DFT results

CaIrPdGe2 (space group I-4m2, #119)
functional: r2SCAN
elastic tensor component C11: 163 GPa
elastic tensor component C12: 56.9 GPa
elastic tensor component C13: 91.7 GPa
elastic tensor component C33: 165 GPa
elastic tensor component C44: 53.0 GPa
elastic tensor component C66: 19.2 GPa

Sc3AgAl (space group Cmcm)
functional: r2SCAN
bare plasma frequency ωpl: 2.72 eV
square root of the mean-square Fermi velocity: 2.89 ×10⁵ m/s
bulk resistivity × electron mean free path: 21.9 ×10⁻¹⁶ Ω m²
ωp,min: 1.83 eV
maximum Drude plasma frequency: 3.07 eV
ρλ product along the best axis: 17.9 ×10⁻¹⁶ Ω m²

Na3AmF8 (space group I4/mmm)
functional: HSE06
calculated smallest direct gap: 2.24 eV

CuZr2N3 (space group P63/mmc, #194)
functional: r2SCAN
magnetic moment: 0.0 Bohr magnetons per atom

CaV3O8 (space group P21/m)
functional: r²SCANh
ΔEf: -2.8 eV atom⁻¹

(21-30)-oriented VS surface (space group P63/mmc, #194), S termination above 2 V, S and S, from the bulk band edges
functional: r2SCAN
surface ionization potential: 4.8 eV

(100)-oriented BaZnOS surface (space group Pca21, #29), 12.5 Å slab
functional: PBEsol
surface ionization potential: 4.3 eV

Nb2Co12As7 (space group P-6, #174)
functional: r2SCAN
saturation magnetisation μ_0M_s: 0.48 T
electron spin polarisation at εF: -34 %

CrVWO6 (space group P-31c)
functional: r²SCAN+U
width of the fully spin-polarized energy window below the VBM: 1.72 eV
energy of the other spin channel's band edge above the conduction band minimum: 0.70 eV

Y3Co4Al4 (space group I-43m, #217)
functional: r2SCAN
magnetic moment: 0.0 Bohr magnetons per atom

MgHfB4 (space group P6/mmm, #191)
functional: r2SCAN
unscreened Drude plasma frequency ħω_p: 4.89 eV
minimum unscreened ħω_p over polarizations: 4.59 eV
lowest volume plasmon energy Ep: 19.98 eV
interband transition threshold: 0.82 eV
total solar absorptance of an opaque surface: 54 %
T_vis of a 10 nm film: 42 %

Ca5Sn3F (space group I4/mcm)
functional: r2SCAN
magnetic moment: 0.1 Bohr magnetons per atom

YCuSnSe2S (space group Cmcm)
functional: r2SCAN
E above hull: 67 meV/atom
E_coh: 4.32 eV atom⁻¹
crystallographic density Dx: 5.65 g/cc
formation enthalpy with spin-orbit coupling: -1.105 eV atom⁻¹

TaNb3Pt8 (space group Immm)
functional: HSE12s
calculated band gap: 0.0 eV

ordered Ba0.5Sr0.5Nb2O6 (space group P2/m, #10), +2.4% biaxial strain parallel to (100)
functional: r2SCAN
lattice parameter a: 5.868 Å
unit-cell parameter b: 3.966 Å
lattice constant c: 10.75 Å
crystallographic density Dx: 5.233 g/cc
average nearest-neighbor distance: 1.994 Å
shortest Nb nearest-neighbour distance: 1.876 Å

TiMnB4 (space group P6/mmm, #191)
functional: r2SCAN
logarithmic derivative of the magnetic moment with respect to volume: 1.19
bulk modulus (K): 227 GPa